Simulation summary

Pb5Ge2S5Se2 in R3m by MACE-MPA-0 (machine-learned potential) => wavenumber of the lowest-lying optical phonon at the Brillouin zone centre (negative if imaginary) -68.58 cm⁻¹
Al2AgLa2 in C2/m by r2SCAN meta-GGA => optical reflectivity R at 450 nm 61 %, optical reflectivity R at 550 nm 62 %, optical reflectivity R at 633 nm 61 %, optical reflectivity R at 650 nm 61 %
zirconium diselenide (ZrSe2) in P63mc by LDA (VWN) => m_e* 0.53 m_e
Zr2CuIn in P4/mmm by r2SCAN meta-GGA => ε_2 at 0.5 eV excluding the intraband (Drude) term 68, ε_2 at 0.75 eV excluding the intraband (Drude) term 62, ε_2 at 1 eV excluding the intraband (Drude) term 41, ε_2 at 1.25 eV excluding the intraband (Drude) term 36, ε_2 at 1.5 eV excluding the intraband (Drude) term 23, ε_2 at 2 eV excluding the intraband (Drude) term 14